Simulation summary

## Pb3SnRu2O9 in P4/mmm
DFT (PBEsol) results
remark: another spin order may be lower
net moment per formula unit: 3.75 μB

## full-Heusler Ni2MnSn
r2SCAN meta-GGA results
net moment per formula unit: 4.43 μB

## magnesium orthovanadate in R-3m, No. 166
r2SCAN meta-GGA results
net moment per formula unit: 0.00 μB

## iron monoantimonide in P63/mmc, No. 194
WC results
remark: other calculations of this phase find no net moment
net moment per formula unit: 1.10 μB

## NbIrGa in F-43m, No. 216
r2SCAN meta-GGA results
net moment per formula unit: 0.00 μB

## ZrV2H3 in P4/nmm, No. 129
r2SCAN meta-GGA results
remark: the magnetic order is undecided
net moment per formula unit: 0.7 μB

## double perovskite Ba2YReO6
r2SCAN meta-GGA results
remark: the magnetic order is undecided
net moment per formula unit: 2.0 μB

## Ta3GaSi in Cmmm, No. 65
r2SCAN meta-GGA results
net moment per formula unit: 0.00 μB

## MnZnCo2Se4 in P-42m, No. 111
HSE06 hybrid DFT results
remark: another spin order may be lower
net moment per formula unit: 11.00 μB

## beryllium telluride in F-43m, No. 216
r2SCAN meta-GGA results
net moment per formula unit: 0.00 μB

## Mo2MnB2 in P4/mbm, No. 127
DFT (PBEsol) results
remark: not the ground state
net moment per formula unit: 2.11 μB

## barium perchlorate in Fddd, No. 70
r2SCAN meta-GGA results
net moment per formula unit: 0.00 μB

## NiFe2Co in P-6m2, No. 187
r2SCAN meta-GGA results
remark: another spin order may be lower
net moment per formula unit: 7.93 μB

## PbGaNbO6 in P312, No. 149
r²SCAN+rVV10 results
net moment per formula unit: 0.00 μB

## Cs4Sb2S5 in C2
r2SCAN meta-GGA results
net moment per formula unit: 0.00 μB

## CsAsTeO6 in Imma, No. 74
r2SCAN meta-GGA results
net moment per formula unit: 0.00 μB